Calculated properties

Formula, Symmetry, Method, Remark, Total magnetic moment [μB per formula unit]
MnNiS2O8, P-3m1, HSEsol, another spin order may be lower, 7.00
trigonal AgNbCl6, P312, r²SCAN+rVV10, -, 0.00
tetragonal GdNiSi, I4_1md, PBEsol+U, another spin order may be lower, 7.32
tetragonal RhNi4, I4/m, r²SCAN, -, 3.88
tetragonal KCdP, P4/nmm, r²SCAN, -, 0.00
orthorhombic V2FeNi5, Cmmm, GGA-PBEsol, another spin order may be lower, 1.58
CsCl-type NiMn, -, LDA (VWN), -, 4.31
CdMnSe2, Cm, GGA-PBEsol, -, 0.00